First-principles data

crystal, space group, theory, result
RbNiSbF6, P3, HSE06, volume of the conventional unit cell (9 atoms) 161.8 Å³
Au2CuTiTe4, I-42m, PBEsol, unit-cell volume 452.3 Å³; number of atoms in the cell 16; volume per atom 28.27 Å³
rhombohedral CrAlO3, R-3, PBE, "unit-cell volume (hexagonal axes, 30 atoms) 278.7 Å³"
monoclinic AgCuY2Se4, Pm, HSE06, cell volume 198.8 Å³; number of atoms in the cell 8; volume per atom 24.86 Å³
tetragonal WTiO5, I4mm, LDA, unit cell volume 238.7 Å³; number of formula units Z 2; volume per atom 17.05 Å³
MnScInBr6, P312, r²SCAN+U+rVV10, conventional cell volume (9 atoms) 286.7 Å³; volume per atom 31.86 Å³
rhombohedral Al4GaAs5, R3m, PBEsol, unit cell volume (hexagonal axes) 684.3 Å³; number of formula units Z 3
tetragonal TiHfSiGeO8, I-4m2, LDA, unit cell volume 248.9 Å³; number of formula units Z 2; volume per atom 10.37 Å³
galena (PbS), Fm-3m, LDA, unit cell volume 200.6 Å³; number of formula units Z 4
Ca(NH2)2, P21/c, r2SCAN, unit cell volume 268.5 Å³; number of formula units Z 4
B8As7P, P3m1, PET-MAD-S 1.6 (machine-learned potential), cell volume V 215.2 Å³; number of formula units Z 1
tetragonal GaIn2Sb3, I-4m2, LDA, volume of the conventional unit cell (Z = 2) 375.4 Å³
tetragonal Ni4W, I4/m, r2SCAN, volume of the unit cell (10 atoms) 113.8 Å³
tetragonal Zn2CdBeS4, I-42m, B3LYP+SOC, cell volume 323.7 Å³; number of atoms in the cell 16; volume per atom 20.23 Å³
monoclinic W2ZnCdO8, P2, PBEsol, cell volume (12 atoms) 140.9 Å³
NaAlGeSe4, I222, r²SCAN+rVV10, cell volume 368.8 Å³; number of formula units Z 2; volume per atom 26.34 Å³
orthorhombic GaInCuTe4, P222, r2SCAN, unit cell volume 220.0 Å³; number of formula units Z 1
monoclinic PbThI2Br4, Cc, r2SCAN, conventional cell volume (32 atoms) 1299 Å³
orthorhombic SnPdNiAg, Amm2, PBEsol, unit cell volume (16 atoms) 247.4 Å³; volume per atom 15.46 Å³
monoclinic Co2SbAsS2, P2_1, LDA, volume of the conventional unit cell 176.7 Å³; number of atoms in the cell 12
wolframite-type TaScO4, -, PBEsol, volume of the unit cell 139.2 Å³; number of atoms in the cell 12
tetragonal Hf2SiC, P4/mmm, PET-OMAD-S (machine-learned potential), volume of the unit cell (Z = 1) 61.82 Å³
orthorhombic Co3Mn2VAs3, C222_1, r2SCAN, volume of the conventional unit cell (Z = 4) 505.8 Å³; volume per atom 14.05 Å³
triclinic NiZn3Hg8Te12, P1, r²SCAN+rVV10, cell volume 766.1 Å³; number of atoms in the cell 24; volume per atom 31.92 Å³
GeSb2SeTe3, R3m, rev-vdW-DF2, "unit-cell volume (hexagonal axes, 21 atoms) 627.6 Å³"
tetragonal Sn2KCl5, I4/mcm, r2SCAN, unit cell volume 905.9 Å³; number of formula units Z 4
trigonal CrAu2O2, P-3m1, PBEsol, cell volume V (5 atoms) 63.94 Å³
hexagonal close-packed Ru, -, EAM (force field), unit cell volume (2 atoms) 27.16 Å³
cubic AlMgBr6, Fm-3m, r2SCAN, volume of the unit cell (32 atoms) 1076 Å³
cubic Mg3SiO, Pm-3m, MACE-MPA-0 (machine-learned potential), unit cell volume 77.21 Å³; number of atoms in the cell 5
alpha-BaZr(PO4)2, C2/m, r2SCAN, unit cell volume 360.7 Å³; number of atoms in the cell 24; volume per atom 15.03 Å³
Pt2BeGe, Fm-3m, SevenNet-0 (machine-learned potential), unit cell volume 225.3 Å³; number of formula units Z 4